Calculated properties

With DFT-r2SCAN, we obtain for Y₃ScGe₂C (Immm) a Sc–C nearest-neighbor distance of 2.22 Å, an Y–C nearest-neighbor distance of 2.32 Å and an Y–Ge nearest-neighbor distance of 2.98 Å.
With r2SCAN+rVV10, we obtain for Cm₂Sb (I4/mmm) a Re εr at 633 nm wavelength of 4.3 and an absorptive part ε2 of the complex permittivity for 633 nm light of 13.
Calculations on MgHfRh₂ (P4/mmm) with DFT-r2SCAN yield a principal component of the electric field gradient at the magnesium site of 0.02 ×10²¹ V/m², a principal component of the electric field gradient at the hafnium site of 6.34 ×10²¹ V/m², a Hf-site field-gradient asymmetry parameter of 0.00, an unsigned quadrupole coupling constant (QCC) of Hf of 517 MHz, a highest zero-field quadrupole resonance frequency of the Hf nuclei of 111 MHz and a principal component of the electric field gradient at the rhodium site of -5.24 ×10²¹ V/m².
With DFT-r2SCAN, we obtain for Sr3Ga2Si3 (Cmcm) an absorption cross section per particle volume (C_abs/V) for a small sphere immersed in water, 400 to 700 nm of 15 μm²/μm³ and an absorption cross section per particle volume (C_abs/V) for a small sphere immersed in water, 700 to 1350 nm of 9.1 μm²/μm³.